First-principles data

Q: What does DFT-r2SCAN give for Ti5In2Bi (I4/mmm)?
A: The states at Fermi level with spin-orbit coupling is 0.64 per eV per atom.

Q: What does DFT-r2SCAN give for Hf5CoSn3 (P6_3/mcm)?
A: The states at Fermi level with spin-orbit coupling is 0.68 per eV per atom.

Task: estimate the r2SCAN+U+rVV10 result for Be2MnI8 (C2/m).
Answer: states at Fermi level with spin-orbit coupling 0.49 per eV per atom

Task: estimate the DFT-r2SCAN result for Li3Ce3PuS8 (R-3m).
Answer: states at Fermi level with spin-orbit coupling 0.86 per eV per atom

Task: estimate the r2SCAN+rVV10 result for Rb3ScU2S6 (C2/m).
Answer: states at Fermi level with spin-orbit coupling 0.03 per eV per atom

Q: What does DFT-r2SCAN give for Ca3Pt2Sb3 (Cmcm)?
A: The states at Fermi level with spin-orbit coupling is 0.26 per eV per atom.

Q: What does DFT-r2SCAN give for CaY5Au6 (Cmmm)?
A: The states at Fermi level with spin-orbit coupling is 0.52 per eV per atom.

Task: estimate the DFT-r2SCAN result for Ca2CrPt4Ge3 (P-4m2).
Answer: states at Fermi level with spin-orbit coupling 0.50 per eV per atom